OsMg2H6 in Fm-3m by r²SCAN → total spin moment 0.00 μB per formula unit
MnCuRbTe2 in I-4m2 by MS-PBEl (remark: other calculations of this phase find no net moment) → total spin moment 5.0 μB per formula unit
In2SnSe in I-42d by HSE06 → total spin moment 0.00 μB per formula unit
Ni2PtCo5 in Cm by r²SCAN (remark: another spin order may be lower) → total spin moment 11.19 μB per formula unit
Zr2CaNaF11 in C2/m by r²SCAN → total spin moment 0.00 μB per formula unit
InFe3 in Pm-3m by MS-B86bl → total spin moment 7.29 μB per formula unit
Mn2Fe2CoPd2Ni in Fmmm by HSE06 (remark: another spin order may be lower) → total spin moment 17.86 μB per formula unit
MnRb2OF4 in P4/mmm by r2SCAN+U → total spin moment 0.00 μB per formula unit